Computed values

crystal & symmetry & functional & result \\
\hline
Cu(AsF6)F & Imma & r2SCAN & cell volume V (Z = 4) 503.6 Å³ \\
orthorhombic Sc$_{4}$CSe$_{3}$ & Cmmm & PET-MAD-S 1.6 (machine-learned potential) & cell volume V (Z = 2) 296.7 Å³; volume per atom 18.54 Å³ \\
monoclinic HfNbC & Cm & vdW-DF2 & cell volume V 285.9 Å³; number of formula units Z 6; volume per atom 15.88 Å³ \\
Ag2ZnAlTe4 & Fmm2, orthorhombic & PET-OMat-S (machine-learned potential) & cell volume V 990.3 Å³; number of atoms in the cell 32; volume per atom 30.95 Å³ \\
orthorhombic VFeSi & Pnma & r2SCAN & cell volume V (12 atoms) 148.7 Å³; volume per atom 12.39 Å³ \\
P3O5F3 & Cm & r2SCAN+D4 & cell volume V 341.9 Å³; number of atoms in the cell 22 \\
LaY2Al3O9 & Cm & MACE-MPA-0 (machine-learned potential) & cell volume V (Z = 2) 378.9 Å³; volume per atom 12.63 Å³ \\
GaN & - & LDA & cell volume V 46.02 Å³; number of atoms in the cell 4; volume per atom 11.50 Å³ \\
monoclinic Ba$_{2}$SrPbS$_{4}$ & P2/m & PBEsol & cell volume V (8 atoms) 230.9 Å³ \\
monoclinic Hf$_{2}$GeSi$_{3}$ & C2 & LDA & cell volume V 190.4 Å³; number of atoms in the cell 12 \\
monoclinic SrPb$_{2}$Te$_{3}$ & C2/m & PBEsol & cell volume V 414.0 Å³; number of atoms in the cell 12 \\
orthorhombic HfSiO$_{4}$ & Cmmm & r2SCAN & cell volume V 121.7 Å³; number of formula units Z 2; volume per atom 10.14 Å³ \\